First-principles data

InGaI2 [R-3m]
functional: r2SCAN+rVV10 shifted to the HSE06 gap
calculated absorption edge offset above E_g: 0.14 eV
direct absorption edge (α = 10 μm⁻¹): 2.62 eV
α_direct at λ = 589 nm: 3.2 per μm
theoretical maximum power conversion efficiency of a 0.5 μm thick solar cell from direct absorption: 25.2 %

Ba4CoRe2O12 [R-3m]
functional: r2SCAN+U shifted to the HSE06 gap
calculated absorption edge offset above E_g: 0.36 eV
direct absorption edge (α = 10 μm⁻¹): 3.15 eV
α_direct at λ = 589 nm: 0.00 per μm
theoretical maximum power conversion efficiency of a 0.5 μm thick solar cell from direct absorption: 6.3 %

RbK4CuAs2 [P63/mmc]
functional: r2SCAN+rVV10 shifted to the HSE06 gap
calculated absorption edge offset above E_g: 0.68 eV
direct absorption edge (α = 10 μm⁻¹): 2.19 eV
α_direct at λ = 589 nm: 8.1 per μm
theoretical maximum power conversion efficiency of a 0.5 μm thick solar cell from direct absorption: 18.2 %

Sr4Fe2WMoO12 [P-1]
functional: r2SCAN+U shifted to the HSE06 gap
calculated absorption edge offset above E_g: 0.56 eV
direct absorption edge (α = 10 μm⁻¹): 1.38 eV
theoretical maximum power conversion efficiency of a 0.5 μm thick solar cell from direct absorption: 3.3 %

C14H15N3O4 [P-1]
functional: r2SCAN+rVV10 shifted to the HSE06 gap
calculated absorption edge offset above E_g: 0.01 eV
direct absorption edge (α = 10 μm⁻¹): 2.65 eV
α_direct at λ = 589 nm: 0.00 per μm
theoretical maximum power conversion efficiency of a 0.5 μm thick solar cell from direct absorption: 10.0 %

Rb2LaPuTe4 [P2/m]
functional: r2SCAN+rVV10 shifted to the HSE06 gap
calculated absorption edge offset above E_g: 0.37 eV
direct absorption edge (α = 10 μm⁻¹): 2.87 eV
α_direct at λ = 589 nm: 0.99 per μm
theoretical maximum power conversion efficiency of a 0.5 μm thick solar cell from direct absorption: 17.0 %

TlCaVS4 [P21/m]
functional: r2SCAN+rVV10 shifted to the HSE06 gap
calculated absorption edge offset above E_g: 0.32 eV
direct absorption edge (α = 10 μm⁻¹): 2.75 eV
α_direct at λ = 589 nm: 0.00 per μm
theoretical maximum power conversion efficiency of a 0.5 μm thick solar cell from direct absorption: 9.4 %

C17H19ClN2Ti [P-1]
functional: r2SCAN+rVV10 shifted to the HSE06 gap
calculated absorption edge offset above E_g: 0.23 eV
direct absorption edge (α = 10 μm⁻¹): 3.31 eV
α_direct at λ = 589 nm: 0.00 per μm
theoretical maximum power conversion efficiency of a 0.5 μm thick solar cell from direct absorption: 4.7 %

CrSe3 [P21/c]
functional: r2SCAN+rVV10 shifted to the HSE06 gap
calculated absorption edge offset above E_g: 0.17 eV
direct absorption edge (α = 10 μm⁻¹): 1.95 eV
α_direct at λ = 589 nm: 16 per μm
theoretical maximum power conversion efficiency of a 0.5 μm thick solar cell from direct absorption: 25.1 %

K2ZrTeS2 [Cmcm]
functional: r2SCAN+rVV10 shifted to the HSE06 gap
calculated absorption edge offset above E_g: 0.67 eV
direct absorption edge (α = 10 μm⁻¹): 2.65 eV
α_direct at λ = 589 nm: 0.43 per μm
theoretical maximum power conversion efficiency of a 0.5 μm thick solar cell from direct absorption: 15.2 %

RbCaCrO4 [P21/m]
functional: r2SCAN+U shifted to the HSE06 gap
calculated absorption edge offset above E_g: 0.24 eV
direct absorption edge (α = 10 μm⁻¹): 5.09 eV
α_direct at λ = 589 nm: 0.00 per μm
theoretical maximum power conversion efficiency of a 0.5 μm thick solar cell from direct absorption: 7.1 %

Tl3Mg2SbS6 [C2/m]
functional: r2SCAN shifted to the HSE06 gap + spin-orbit coupling
calculated absorption edge offset above E_g: 0.07 eV
direct absorption edge (α = 10 μm⁻¹): 1.87 eV
α_direct at λ = 589 nm: 11 per μm
theoretical maximum power conversion efficiency of a 0.5 μm thick solar cell from direct absorption: 13.6 %

KSbH2Br8 [P-1]
functional: r2SCAN+rVV10 shifted to the HSE06 gap
calculated absorption edge offset above E_g: 0.07 eV
direct absorption edge (α = 10 μm⁻¹): 2.40 eV
α_direct at λ = 589 nm: 3.4 per μm
theoretical maximum power conversion efficiency of a 0.5 μm thick solar cell from direct absorption: 21.7 %

RaLaNiRuO6 [I-4]
functional: r2SCAN+U shifted to the HSE06 gap
calculated absorption edge offset above E_g: 0.06 eV
direct absorption edge (α = 10 μm⁻¹): 2.82 eV
α_direct at λ = 589 nm: 0.00 per μm
theoretical maximum power conversion efficiency of a 0.5 μm thick solar cell from direct absorption: 10.9 %

Rb4PoSe [P4/mmm]
functional: r2SCAN+rVV10 shifted to the HSE06 gap
calculated absorption edge offset above E_g: 0.33 eV
direct absorption edge (α = 10 μm⁻¹): 3.28 eV
α_direct at λ = 589 nm: 0.00 per μm
theoretical maximum power conversion efficiency of a 0.5 μm thick solar cell from direct absorption: 11.6 %

Ba3InAs3 [Cmce]
functional: r2SCAN+rVV10 shifted to the HSE06 gap
calculated absorption edge offset above E_g: 0.20 eV
direct absorption edge (α = 10 μm⁻¹): 1.98 eV
α_direct at λ = 589 nm: 12 per μm
theoretical maximum power conversion efficiency of a 0.5 μm thick solar cell from direct absorption: 26.3 %